Computed values

HfCoGe in Pnma, No. 62 by r2SCAN meta-GGA => conventional cell volume 181.0 Å³, number of formula units Z 4
Zn$_6$SeTe$_5$ in R3, No. 146 by DFT-LDA => unit cell volume (hexagonal axes) 948.9 Å³, number of formula units Z 3
In$_3$O$_3$N in R-3m, No. 166 by r2SCAN meta-GGA => unit cell volume (hexagonal axes) 575.8 Å³, number of formula units Z 6, volume per atom 13.71 Å³
ordered Sn$_{1.5}$Ge$_{0.5}$C in P3m1, No. 156 by rVV10 => unit cell volume (12 atoms) 249.6 Å³
CdZnF$_4$ in I4$_1$/amd, No. 141 by SevenNet-0 (machine-learned potential) => unit cell volume 293.3 Å³, number of formula units Z 4, volume per atom 12.22 Å³
In$_2$Al$_5$P$_3$As$_4$ in R3m, No. 160 by DFT (PBEsol) => unit cell volume (hexagonal axes, Z = 3) 974.1 Å³
Te (tellurium) in P4/mmm, No. 123 by DFT (PBEsol) => unit cell volume 31.26 Å³, number of atoms in the cell 1
LiMn$_2$VO$_6$ in R3, No. 146 by r2SCAN+rVV10 => unit cell volume (hexagonal axes, Z = 3) 285.0 Å³
SrBaSe2O8 in No. 148 by HISS+SOC => cell volume (hexagonal axes, 36 atoms) 569.6 Å³
Rb$_4$Mg$_2$SnSi in Amm2, No. 38 by LAK => cell volume V 653.6 Å³, number of atoms in the cell 16
VSnS$_3$Se in P3m1, No. 156 by HSE06+D3(BJ) => cell volume V 233.7 Å³, number of atoms in the cell 12
Pt$_2$Cu$_2$TeS$_3$ in I4/mmm, No. 139 by SevenNet-l3i5 (machine-learned potential) => unit cell volume 272.3 Å³, number of atoms in the cell 16, volume per atom 17.02 Å³
Ba$_4$La$_2$Cu$_2$O$_9$ in P-4n2, No. 118 by r2SCAN+U => unit cell volume 566.4 Å³, number of atoms in the cell 34
EuGd2O4 in Cmcm by DFT (PBE) => cell volume V 431.5 Å³, number of formula units Z 4
Y$_2$ScH$_3$Te$_3$ in P6$_3$/mmc, No. 194 by r2SCAN+rVV10 => conventional cell volume (Z = 2) 334.4 Å³
BGaAlSb$_3$ in P3m1, No. 156 by DFT (PBEsol) => volume of the conventional unit cell (6 atoms) 151.3 Å³
TlNiBr$_3$ in Pnma, No. 62 by r2SCAN+U+rVV10 => volume of the unit cell (Z = 4) 527.2 Å³
Ge$_5$As$_5$P$_{16}$ in P-1, No. 2 by r2SCAN+rVV10 => cell volume V (Z = 2) 1152 Å³
BaLaPt$_2$ in Fm-3m, No. 225 by DFT (PBE) => unit-cell volume (Z = 4) 417.1 Å³
rock-salt vanadium monohydride in Fm-3m, No. 225 by WC => volume of the unit cell (Z = 4) 59.97 Å³
Eu$_2$GeSe$_4$ in P2$_1$/m, No. 11 by r2SCAN+rVV10 => conventional cell volume (14 atoms) 377.2 Å³, volume per atom 26.94 Å³
Y$_3$PtCd$_2$ in P-3m1, No. 164 by DFT (PBEsol) => volume of the unit cell (Z = 1) 138.8 Å³
Sb3AsSe3 in R3m by PET-OMAD-S+D3(BJ) (machine-learned potential) => conventional cell volume (hexagonal axes, 21 atoms) 543.5 Å³
Cd4ZnHgSe6 in P1 by SevenNet-0+D3(BJ) (machine-learned potential) => volume of the conventional unit cell (12 atoms) 333.8 Å³, volume per atom 27.81 Å³
PtGaAlO5 in Pnnm by r2SCAN meta-GGA => volume of the conventional unit cell (Z = 4) 394.6 Å³
Heusler ZrPd$_2$Al by DFT-LDA => unit cell volume 253.8 Å³, number of atoms in the cell 16, volume per atom 15.86 Å³
V$_2$CN in P4/mmm, No. 123 by GFN1-xTB (tight binding) => unit-cell volume 34.05 Å³, number of atoms in the cell 4, volume per atom 8.513 Å³
wurtzite cadmium(II) telluride in P6$_3$mc, No. 186 by DFT (PBEsol) => volume of the unit cell (Z = 2) 136.7 Å³
Ga$_3$PAs$_2$ in P3m1, No. 156 by GFN1-xTB (tight binding) => unit cell volume (12 atoms) 281.7 Å³
Ca$_5$SiO$_4$(AsO$_4$)$_2$ in P2$_1$2$_1$2$_1$, No. 19 by r2SCAN meta-GGA => conventional cell volume (Z = 4) 1101 Å³
ordered BeS$_{0.8}$Te$_{0.2}$ in I-4m2, No. 119 by r2SCAN meta-GGA => unit cell volume 318.6 Å³, number of atoms in the cell 20
Ta$_3$Nb$_5$ in R32, No. 155 by DFT (PBEsol) => volume of the unit cell (hexagonal axes) 431.9 Å³, number of formula units Z 3, volume per atom 18.00 Å³